orthorhombic Al4 Au1 Pt1 Sr2 (Amm2) by r²SCAN => cell volume per atom 22.7 Å3/atom
scheelite CaWO4 by PET-OMat-S (machine-learned potential) => lowest zone-center optical phonon frequency (negative if imaginary) 69.39 cm⁻¹
Ni(111) on NbN(110) (rock salt structure) by r²SCAN+rVV10 => Young's contact angle 58.1 deg, metal–substrate distance 2.09 angstrom
hexagonal Cu1 Ge1 Y1 (P6_3mc), on the lattice of YAuGe by HSE06 (remark: without LO-TO splitting) => ω_max(Γ) 196 cm⁻¹
Cs2NaBiCl6 (Fm-3m) by r²SCAN+rVV10 => main component Vzz of the EFG tensor at Cs 0.00 ×10²¹ V/m², main component Vzz of the EFG tensor at Na 0.00 ×10²¹ V/m², main component Vzz of the EFG tensor at Bi 0.00 ×10²¹ V/m², main component Vzz of the EFG tensor at Cl 8.72 ×10²¹ V/m², EFG asymmetry parameter η at the Cl site 0.00, magnitude of CQ(Cl) 17.2 MHz
trigonal C1 Hf2 N4 (P-3m1) by r²SCAN => in-plane (ab) electron effective mass 0.65 m_e, electron effective mass along [001] 3.8 m_e
beta1-Ni3Si by PBE+D3 => total magnetic moment per atom 0.00 μB per atom
tetragonal Fe3 Mn2 Ni3 Pt2 (P4mm) by HSE06 (remark: not the ground state) => total magnetic moment per atom 2.14 μB per atom